Computed values

Calculations on CuAl(001) on an InGaAs2(100) [zincblende (110)] substrate with r²SCAN+rVV10 yield a closest atomic contact across the interface of 2.40 Å and a potential step due to the interface dipole of 0.09 eV. With r²SCAN+rVV10, we obtain for orthorhombic La4SbS3 (No. 47) an ω_p of 4.17 eV, an RMS Fermi velocity of 6.10 ×10⁵ m/s, a ρλ of 17.7 ×10⁻¹⁶ Ω m², a minimum plasma energy ħω_p of 3.29 eV, a largest principal value of ω_p of 4.80 eV and a ρλ product along the best axis of 13.9 ×10⁻¹⁶ Ω m². Calculations on triclinic NbLi4RbO5 (No. 2) with r²SCAN shifted to the HSE06 gap yield a refractive index n for 589 nm light polarised at 26° to the c axis of 1.85, a refractive index at 589 nm in a direction 35° from the b axis of 1.88 and a real part of the refractive index at 589 nm with the electric field 8° off the a axis of 1.90. Calculations on tetragonal Al4CuPt3Th2 (No. 115) with DFT (r2SCAN) yield a Bader volume averaged over Th sites of 22.3 Å³, a Bader volume averaged over Pt sites of 31.7 Å³, a Bader volume averaged over Cu sites of 18.6 Å³ and a Bader volume averaged over Al sites of 7.5 Å³. Calculations on a Zn-on-S antisite in 2H-zinc sulfide with hybrid DFT (HSE06) yield a ZPL position for hole capture by a center of charge +1 of 1.98 eV, a reorganization energy for hole capture by the q = +1 defect of 0.66 eV, an average vibrational quantum for hole capture by a center of charge +1 of 22 meV, a lower bound to the Huang-Rhys S factor for hole capture at a centre in charge state +1 of 30.3, a classical barrier ΔE_b for non-radiative hole capture in the +1 charge state of 0.66 eV and a luminescence peak if a centre of charge +1 captures a hole radiatively of 1.32 eV. Calculations on LaBiGa2O6 (Imm2) with DFT (PBEsol) yield an effective mass of electrons of 0.49 m_e. Calculations on monoclinic ZnRb2PH (No. 11) with r²SCAN+rVV10 yield an electron effective mass for density of states calculations of 0.81 m_e, a conduction-band effective DOS at 300 K of 1.8e+19 cm^-3, an energy separation between the two lowest conduction bands of 0.41 eV, an effective hole mass of 2.0 m_e, a hole density-of-states effective mass of 7.2 m_e and an effective DOS N_v (T = 300 K) of 4.8e+20 cm^-3. With DFT (r2SCAN), we obtain for tetragonal Ru5FeZr2B2 (No. 127) a largest sphere-integrated spin magnetic moment of 3.12 μ_B, a splitting between spin-up and spin-down bands averaged over the top 1 eV of filled states of 0.015 eV, an average spin splitting in the lowest 1 eV of unoccupied states of 0.023 eV, a highest degree of spin polarisation of an electric current of 0.0 % and an energy of the most stable non-altermagnetic spin configuration with respect to the most stable altermagnetic one of 19 meV per magnetic atom. Calculations on tetragonal PaKRb2F8 (No. 119) with DFT (r2SCAN) yield a number of electrons in occupied 4p states per Rb atom of 6.0, a normalized first moment of the occupied Rb 4p projected density of states about the VBM of -6.39 eV, a number of electrons in occupied 3p states per K atom of 6.0, a normalized first moment of the occupied K 3p projected density of states about the VBM of -9.26 eV, a number of electrons in occupied 6d states per Pa atom of 1.3 and a normalized first moment of the occupied Pa 6d projected density of states about the VBM of -2.37 eV. With DFT (r2SCAN), we obtain for orthorhombic Sn3SiO8 (No. 71) a volume of 11.0 A^3/atom. With DFT (r2SCAN), we obtain for tetragonal Ga4Hf2Y (No. 139) a number of electrons in occupied 4d states per Y atom of 2.1, a centroid of the occupied Y 4d PDOS (E_F = 0) of -1.92 eV, a number of electrons in occupied 5d states per Hf atom of 3.1, a centroid of the occupied Hf 5d PDOS (E_F = 0) of -2.02 eV, a number of electrons in occupied 4s states per Ga atom of 1.0 and a centroid of the occupied Ga 4s PDOS (E_F = 0) of -6.72 eV. With r²SCAN+U shifted to the HSE06 gap, we obtain for triclinic W2O13P3 (No. 2) a RI (long-wavelength limit) of 1.83, an electronic dielectric constant of 3.34, a refractive index at a wavelength of 589 nm of 1.93, a birefringence in the long-wavelength limit of 0.129, a birefringence at 589 nm of 0.182 and a direct-transition absorption onset at α = 1 × 10⁴ cm⁻¹ of 2.15 eV.